crystal  symmetry  method  remark  result
Pd17In4Se4  I4/m  DFT (r2SCAN)  -  unit cell volume (50 atoms) 839.0 Å³; volume per atom 16.78 Å³
Li2PbPH  Cmcm  DFT (PBEsol)  -  unit cell volume 305.9 Å³; number of atoms in the cell 20
orthorhombic Cu5Ni  Cmmm  vdW-DF2  -  cell volume V 154.6 Å³; number of formula units Z 2; volume per atom 12.88 Å³
rhombohedral PdSiF6  R-3m  MS0  doubtful: it relaxed to a cell whose proportions differ from the given one's by over 8%  unit cell volume (hexagonal axes, 24 atoms) 444.9 Å³; volume per atom 18.54 Å³